Calculated properties

r2SCAN meta-GGA run on BaMg2In2 [P4/nmm] (remark: metallic, and in good metals electrons carry most of the heat) finished: B/G = 1.86, speed of sound (longitudinal) = 3.60 km/s, transverse elastic wave velocity v_t = 2.01 km/s, v_m = 2.24 km/s, Debye temperature θ_D = 215 K, theoretical minimum κ_L = 0.44 W/mK
r2SCAN meta-GGA run on Nb4Ir5Zn [P4/mmm] finished: DOS at the Fermi level = 0.71 per eV per atom
r2SCAN+rVV10 run on C10H16O4 [P-1] finished: calculated logarithmic volume derivative of the minimum direct bandgap = -3.05 eV, incompressibility K = 14.7 GPa
HSE06 hybrid DFT run on Ta5Ge [Cmmm] finished: calculated energy band gap = 0.00 eV
r2SCAN+U run on Tl3Zn2VF9 [P-3m1] finished: V_zz(Zn) = 0.05 ×10²¹ V/m², η of the EFG at Zn = 0.00, magnitude of the Zn quadrupole coupling constant = 0.149 MHz, highest zero-field quadrupole resonance frequency of the Zn nuclei = 0.045 MHz, V_zz(V) = -0.026 ×10²¹ V/m², η of the EFG at V = 0.00
r2SCAN meta-GGA run on SrAuAl [Pnma] finished: calculated energy band gap = 0.00 eV
SevenNet-l3i5 (machine-learned potential) run on Co2RuNi2Al5 [P4mm] finished: lowest ω_opt(Γ) (< 0 if imaginary) = 70.97 1/cm
r2SCAN + spin-orbit coupling run on Ta2FePt [P4/mmm] finished: m_orb(Fe) for M ∥ c = 0.052 μ_B, m_orb(Pt) for M ∥ c = 0.004 μ_B, orbital moment per Fe atom (M ∥ a) = 0.050 μ_B, orbital moment per Pt atom (M ∥ a) = 0.022 μ_B